According to r²SCAN, Hf₅Sb₃Zn (space group P6₃/mcm) has a DOS at EF with SOC of 0.41 per eV per atom.

According to r²SCAN, Co₃Ir₄Rh₂ (space group C2/m) has a DOS at EF with SOC of 0.99 per eV per atom and an E_coh with spin-orbit coupling of 5.53 eV/atom.

According to r²SCAN, IrPtZr₂ (space group Amm2) has a DOS at EF with SOC of 0.71 per eV per atom and an E_coh with spin-orbit coupling of 6.75 eV/atom.

According to r²SCAN, AgAu₁₅In₄ (space group P4/mmm) has a DOS at EF with SOC of 0.34 per eV per atom.

According to r2SCAN+rVV10, GaSb₂Sm (space group C222₁) has a DOS at EF with SOC of 0.20 per eV per atom.

According to r²SCAN, Ca2Au5Al3 (space group Cmc21) has a DOS at EF with SOC of 0.37 per eV per atom.

According to r²SCAN, AuGa₂Pd₉ (space group P4/mmm) has a DOS at EF with SOC of 0.70 per eV per atom.

According to r²SCAN, BInIrRh₂ (space group P4/mmm) has a DOS at EF with SOC of 0.65 per eV per atom.

At the r²SCAN level, Pt₆ZnZr (space group P4/mmm) shows a DOS at EF with SOC of 0.70 per eV per atom and an E_coh with spin-orbit coupling of 5.49 eV/atom.

According to r²SCAN, Ag₃AlBa₂Sn₄ (space group P4̄m2) has a DOS at EF with SOC of 0.41 per eV per atom.

According to r²SCAN, B₇Sc₃W (space group Cmcm) has a DOS at EF with SOC of 0.11 per eV per atom and an E_coh with spin-orbit coupling of 6.50 eV/atom.

According to r²SCAN, Au₂CIrLa₈ (space group P1̄) has a DOS at EF with SOC of 0.89 per eV per atom.

According to r²SCAN, La4Pd3Au (space group Pmm2) has a DOS at EF with SOC of 0.79 per eV per atom.

At the r²SCAN level, PtAu2Zn (space group P4mm) shows a DOS at EF with SOC of 0.29 per eV per atom.

At the r²SCAN level, Ir₂Ni₈Zn (space group C2/m) shows a DOS at EF with SOC of 0.99 per eV per atom and an E_coh with spin-orbit coupling of 4.65 eV/atom.

At the r²SCAN level, Au₂Bi₃Pd₄ (space group C2/m) shows a DOS at EF with SOC of 0.29 per eV per atom.

At the r2SCAN+rVV10 level, KV3Sb5 (space group P6/mmm) shows a DOS at EF with SOC of 0.36 per eV per atom.

According to r²SCAN, HfReSi₂ (space group Pbam) has a DOS at EF with SOC of 0.46 per eV per atom.

At the r²SCAN level, MgAuIn (space group P-62m) shows a DOS at EF with SOC of 0.38 per eV per atom.

According to r²SCAN, Ga₃MgSn (space group Pmmn) has a DOS at EF with SOC of 0.39 per eV per atom.

According to r²SCAN, La₂SnZn₃ (space group Fmmm) has a DOS at EF with SOC of 0.57 per eV per atom.

According to r2SCAN+rVV10, Bi2Ge3S6 (space group R3m) has a DOS at EF with SOC of 0.21 per eV per atom.

According to r²SCAN, Au₅Ni (space group Cmmm) has a DOS at EF with SOC of 0.43 per eV per atom.

According to r²SCAN, InPt₂Sn (space group Pmmn) has a DOS at EF with SOC of 0.35 per eV per atom.

At the r²SCAN level, Pd₅Pt₂Zn₂ (space group Cc) shows a DOS at EF with SOC of 0.92 per eV per atom.

According to r²SCAN, Co₃Hf₂Si (space group P6₃/mmc) has a DOS at EF with SOC of 0.72 per eV per atom and an E_coh with spin-orbit coupling of 5.63 eV/atom.

At the r²SCAN level, Fe₄Ir₅Rh₄ (space group I4/m) shows a DOS at EF with SOC of 0.85 per eV per atom and an E_coh with spin-orbit coupling of 5.59 eV/atom.

According to r2SCAN+rVV10, AgTe₆W₆ (space group C2/m) has a DOS at EF with SOC of 0.30 per eV per atom.

At the r²SCAN level, Li3TbBi2 (space group P-3m1) shows a DOS at EF with SOC of 0.07 per eV per atom.

According to r²SCAN, CoGaPtTi (space group F4̄3m) has a DOS at EF with SOC of 0.17 per eV per atom.

At the r2SCAN+rVV10 level, Ba₃Bi₄Pt₄ (space group Immm) shows a DOS at EF with SOC of 0.46 per eV per atom.

At the r2SCAN+rVV10 level, Tl4MgU3Te8 (space group R-3m) shows a DOS at EF with SOC of 0.21 per eV per atom.